Calculated properties

BaAgSi3 (space group #107) / r2SCAN+SOC / mean atomic volume 21.0 A^3/atom
NiGe2O5 (space group #2) / HSE06 (remark: the magnetic order is undecided) / maximum local moment m_max 1.70 μB / magnetization 0.00 T / magnetic energy difference ΔE = E_other − EFM (lowest-energy other order) -8 meV per magnetic atom
BaCoP (space group #14) / r²SCAN / hull distance 123 meV per atom / cohesive energy 4.14 eV/atom / theoretical density 5.34 g/cm3
Sr2AlNbO6 (space group #225), lanthanum replacing strontium (La_Sr) / r2SCAN with HSE06 band edges (remark: further charges may be stable) / unpaired-electron count n_unp at a net charge of +1 0.00 / unpaired-electron count n_unp at a net charge of 0 1
Mg14ZnNiO16 (space group #47) / r2SCAN+U / mh* along c 0.85 m0 / effective mass of holes in the a direction 2.3 m0
SrCaMnO4 (space group I4mm), neutral Mn-on-Sr antisite, 28-atom cell / r2SCAN+rVV10 / computed largest energy gap near the Fermi level 0.755 eV / computed energy gap between occupied and unoccupied states 0.755 eV
Pd7B3 (space group #186) / r²SCAN / bulk modulus B 188 GPa
CoSbSe (space group #31) / r²SCAN / plasma energy ħω_p 1.04 eV / vF,rms 2.60 ×10⁵ m/s / ρ·λ 123 ×10⁻¹⁶ Ω m² / lowest free-carrier plasma energy 0.85 eV / maximum Drude plasma frequency 1.25 eV / resistivity–mean free path product along the best axis 96.8 ×10⁻¹⁶ Ω m²